DFT results

According to PET-MAD, by thermodynamic integration, Y3Pa4C10 in I4/mmm has a uMLIP-predicted melting point of 1862 K, a uMLIP-predicted latent heat of melting of 287 kJ/mol and a ΔV/V on melting (uMLIP) of 1.1 %.

At the PET-MAD, by thermodynamic integration level, LuRh in Pm-3m shows a uMLIP-predicted melting point of 2226 K, a uMLIP-predicted latent heat of melting of 59.8 kJ/mol and a ΔV/V on melting (uMLIP) of 8.6 %.

At the PET-MAD, by thermodynamic integration level, the Sc-Pt-Al compound ScPt2Al4 in R-3m shows a uMLIP-predicted melting point of 1507 K, a uMLIP-predicted latent heat of melting of 156.8 kJ/mol and a ΔV/V on melting (uMLIP) of 5.3 %.

According to PET-MAD, by thermodynamic integration, FeB-type zirconium monosilicide (ZrSi) has a uMLIP-predicted melting point of 2680 K, a uMLIP-predicted latent heat of melting of 97.4 kJ/mol and a ΔV/V on melting (uMLIP) of 8.7 %. Experimentally, ZrSi (phase not stated) has a melting point of 2150 °C.

According to PET-MAD, by thermodynamic integration, the tantalum niobium boride Ta2NbB6 in P6/mmm has a uMLIP-predicted melting point of 2779 K, a uMLIP-predicted latent heat of melting of 460.8 kJ/mol and a ΔV/V on melting (uMLIP) of 12.3 %.

According to PET-MAD, by thermodynamic integration, the Zr-Ag-In compound ZrAgIn2 in P4/mmm has a uMLIP-predicted melting point of 1121 K, a uMLIP-predicted latent heat of melting of 79.6 kJ/mol and a ΔV/V on melting (uMLIP) of 8.7 %.

According to PET-MAD, by thermodynamic integration, the Sc-Pd-Bi compound Sc5Pd2Bi in I4/mcm has a uMLIP-predicted melting point of 1207 K, a uMLIP-predicted latent heat of melting of 90.4 kJ/mol and a ΔV/V on melting (uMLIP) of 2.1 %.

At the PET-MAD, by thermodynamic integration level, the Li-Hg compound Li7Hg2 in P-3m1 shows a uMLIP-predicted melting point of 528 K, a uMLIP-predicted latent heat of melting of 46.8 kJ/mol and a ΔV/V on melting (uMLIP) of 6.8 %.

According to PET-MAD, by thermodynamic integration, the Zr-Pt compound ZrPt8 in I4/mmm has a uMLIP-predicted melting point of 1580 K, a uMLIP-predicted latent heat of melting of 193.5 kJ/mol and a ΔV/V on melting (uMLIP) of 6.1 %.